Computed values

Cu<sub>2</sub>AgAu<sub>2</sub>Zn<sub>2</sub> in C2/m by r²SCAN => plasma frequency 7.48 eV, rms Fermi velocity 11.5 ×10⁵ m/s, resistivity times mean free path 10.5 ×10⁻¹⁶ Ω m², lowest plasma frequency 6.59 eV, highest plasma frequency 8.08 eV, resistivity times mean free path along best axis 9.20 ×10⁻¹⁶ Ω m²
BaZn<sub>2</sub>Sn<sub>2</sub>(112) surface in P4/nmm, outermost layer ZnSn, subsurface Ba<sub>2</sub>Zn<sub>2</sub>Sn<sub>2</sub> by r²SCAN => work function 3.69 eV
SrSb<sub>2</sub>F<sub>12</sub> in P-1 by r2SCAN+rVV10 with HSE06 band edges (remark: only lower bounds) => n type limit below conduction band 1.43 eV
Cu<sub>2</sub>HgO<sub>4</sub> in I4<sub>1</sub>/a by r²SCAN => electron Frohlich coupling 0.650, electron polaron binding 19 meV, electron polaron mass 1.1 m_e, hole Frohlich coupling 1.16, hole polaron binding 34 meV, hole polaron mass 3.6 m_e
1T-platinum ditelluride by r2SCAN+rVV10 => barrier to sliding 7.90 meV/Å², barrier to sliding, at the harder gap if there are two 7.90 meV/Å²
BiIn<sub>2</sub>GaSe<sub>6</sub> in C2/c by r2SCAN+rVV10 => electrons per atom (filled shells, Ga 4s) 1.0, band centre from the valence band top (filled shells, Ga 4s) -7.02 eV, electrons per atom (filled shells, Ga 4p) 1.7, electrons per atom (filled shells, Se 4p) 4.5, band centre from the valence band top (filled shells, Se 4p) -2.22 eV
Ce5Al in P6/mmm by r²SCAN => unscreened plasma energy of free electrons 1.89 eV, least unscreened plasma energy over polarisations 1.84 eV, lowest plasmon 11.86 eV, plasmonic quality −ε1/ε2 at 633 nm 0.22, sunlight absorbed by an opaque piece 34 %, daylight through a 10 nm film 15 %
ordered K<sub>1.5</sub>Na<sub>0.5</sub>SnO<sub>3</sub> in C2/m by r²SCAN => energy above hull 0.0 meV/atom, cohesive energy 4.11 eV/atom, density 4.64 g/cm³, formation energy with spin-orbit coupling -1.840 eV/atom